First-principles data

[LAK] Sn2GePb5 (P3m1): unit cell volume = 329.9 Å³, number of formula units Z = 1